Calculations on NbV₂Ge₆ (C222) with r2SCAN meta-GGA yield a distance to the convex hull of 77 meV per atom, a cohesive energy per atom of 4.52 eV/atom, an electronic DOS g(EF) of 0.37 per eV per atom, a γ_bare of 7.83 mJ/(mol K²) and a density of 7.71 g/cm^3. Calculations on Pt₃Ag₇ (Amm2) with r2SCAN meta-GGA yield a distance to the convex hull of 53 meV per atom, a cohesive energy per atom of 3.71 eV/atom, an electronic DOS g(EF) of 0.29 per eV per atom, a γ_bare of 6.8 mJ/(mol K²), a density of 13.45 g/cm^3 and a DFT+SOC formation energy of 0.016 eV/atom. With PET-MAD, harmonic, at constant volume, on a structure that the potential relaxed and DFT didn't, we obtain for Cu₃VO₃ (P-3) a lattice specific heat Cv at 298 K (harmonic phonons, ML potential) of 144.2 J/(mol K). With r2SCAN meta-GGA, we obtain for LiSrGaN₂ (C2/m) a constant-volume heat capacity at 50 K of 16.0 J/(mol K), a constant-volume heat capacity at 100 K of 41.5 J/(mol K), a constant-volume heat capacity at 200 K of 78.0 J/(mol K), a constant-volume heat capacity at 298 K of 97.5 J/(mol K), a constant-volume heat capacity at 600 K of 116.5 J/(mol K) and a constant-volume heat capacity at 1000 K of 121.5 J/(mol K). Calculations on MnSb₄ (C2/m) with r²SCAN+rVV10 yield a distance to the convex hull of 94 meV per atom, a cohesive energy per atom of 2.93 eV/atom, an electronic DOS g(EF) of 0.40 per eV per atom, a γ_bare of 4.65 mJ/(mol K²), a density of 6.31 g/cm^3 and a DFT+SOC formation energy of -0.001 eV/atom. Calculations on EuBr₂F (P6₃/mmc) with r²SCAN+rVV10 yield a distance to the convex hull of 41 meV per atom, a cohesive energy per atom of 4.14 eV/atom, an electronic DOS g(EF) of 0.92 per eV per atom, a γ_bare of 8.64 mJ/(mol K²) and a density of 5.60 g/cm^3. Calculations on MgIn2VF6 (Fm-3m) with r²SCAN+U yield a vibrational entropy at 50 K of 48 J/(mol K), a vibrational entropy at 100 K of 121 J/(mol K), a vibrational entropy at 200 K of 240 J/(mol K), a vibrational entropy at 298 K of 325 J/(mol K), a vibrational entropy at 600 K of 490 J/(mol K) and a vibrational entropy at 1000 K of 615 J/(mol K). Calculations on KF·2H₂O (Pmc2₁) with r²SCAN+rVV10 yield a vibrational entropy at 50 K of 15.2 J/(mol K), a vibrational entropy at 100 K of 47.2 J/(mol K), a vibrational entropy at 200 K of 101.6 J/(mol K), a vibrational entropy at 298 K of 144.0 J/(mol K), a vibrational entropy at 600 K of 234.4 J/(mol K) and a vibrational entropy at 1000 K of 312.0 J/(mol K). Experimentally, KF·2H2O (Pmc21) has a standard entropy of 36 cal/(mol K) for KF(H2O)2 (298 K).